DFT results

With r2SCAN+rVV10, we obtain for Am3AsSe2 (Immm) a Fermi-level density of states g(E_F) in the presence of SOC of 1.52 per eV per atom.

Calculations on CoMnSiV (F-43m) with DFT-r2SCAN yield a volume per atom of 11.1 Å³ per atom.

With DFT-r2SCAN, we obtain for UNi2As2 (P4/nmm) a bare plasma frequency ω_pl of 2.14 eV, a square root of the mean-square Fermi velocity of 2.40 ×10⁵ m/s, a ρλ of 28.1 ×10⁻¹⁶ Ω m², a lowest plasma frequency ω_p of 2.10 eV, a max. plasma freq. of 2.16 eV and a resistivity scaling figure of merit ρλ for the best axis of 25.4 ×10⁻¹⁶ Ω m².

With r2SCAN+rVV10 with HSE06 band edges, we obtain for a trigonal SnSe2(0001)/cubic ScN(100) junction a valence-band edge of SnSe2 above that of ScN of -0.97 eV and a conduction-band edge of SnSe2 above that of ScN of -0.63 eV.

With DFT-HSE06, we obtain for AgMgP2O7 (C2) a theoretical minimum direct energy gap of 2.26 eV.

Calculations on amorphous B37W63 with DFT-r2SCAN (remark: a learned potential made the glass; this method failed its lab check) yield a total thermal conductivity λ at T = 100 K of 1.87 W/mK, a total thermal conductivity λ at T = 150 K of 2.67 W/mK, a total thermal conductivity λ at T = 200 K of 3.46 W/mK, a total thermal conductivity λ at T = 250 K of 4.23 W/mK, a total thermal conductivity λ at T = 400 K of 6.56 W/mK and a total thermal conductivity λ at T = 500 K of 8.15 W/mK.

Calculations on monoclinic potassium hexafluoroyttrate with BEEF-vdW (remark: without LO-TO splitting) yield a top zone-centre optical mode of 435 cm-1.

Calculations on the silver antimony sulfide(001) surface (P2/c) (10.8 Å film) with DFT-HSE06 yield a surface ionization potential of 5.90 eV.

With MS-B86bl, we obtain for the AgPdSc(010) surface (Cmcm) (13.7 Å film) a workfunction of 3.97 eV.

With optB88-vdW, we obtain for AgCNO (P21/m) a theoretical largest E_g near the Fermi energy of 3.154 eV and a theoretical E_gap (HOMO-LUMO) of 3.154 eV.

Calculations on Ge2O8TaY (I-4) with DFT-r2SCAN yield an E_form of -2.63 eV per atom.

With r2SCAN+rVV10, we obtain for Fr2NiP2 (Cmcm) an electron effective mass along [100] of 0.57 m0, an effective mass of electrons along the crystallographic c axis of 0.70 m0 and an electron m* (∥ b) of 0.77 m0.